Computed values

Task: estimate the r2SCAN+U result for Ag6V2F9 [C2/c] (remark: the magnetic order is undecided).
Answer: M_tot per f.u. 3.81 Bohr magnetons

Q: What does r2SCAN give for TiOsGe [No. 46]?
A: The M_tot per f.u. is 0.00 Bohr magnetons.

Task: estimate the r2SCAN+rVV10 result for Gd2SbI2 [No. 164].
Answer: M_tot per f.u. 0.00 Bohr magnetons

Task: estimate the r2SCAN result for Pt4Si [No. 139].
Answer: M_tot per f.u. 0.00 Bohr magnetons

Task: estimate the r2SCAN+U result for Li3Ag2FeCl8 [No. 12].
Answer: M_tot per f.u. 0.00 Bohr magnetons

Task: estimate the r2SCAN result for V3Mn3Si2 [No. 155].
Answer: M_tot per f.u. 2.6 Bohr magnetons

Task: estimate the r2SCAN result for Li2ScNpF8 [C2].
Answer: M_tot per f.u. 4.00 Bohr magnetons

Q: What does PBEsol give for Sc3B4Se [No. 187]?
A: The M_tot per f.u. is 0.00 Bohr magnetons.

Task: estimate the r2SCAN+rVV10 result for Ni9As8 [No. 225].
Answer: M_tot per f.u. 0.00 Bohr magnetons

Q: What does PBEsol give for NiNb2O6 (nickel niobate) [No. 113] (remark: another spin order may be lower)?
A: The M_tot per f.u. is 2.00 Bohr magnetons.

Q: What does r2SCAN give for Ni3P (trinickel phosphide) [No. 82]?
A: The M_tot per f.u. is 0.00 Bohr magnetons.

Q: What does r2SCAN give for Ba3Sc2Te2O12 [Pn-3m]?
A: The M_tot per f.u. is 0.00 Bohr magnetons.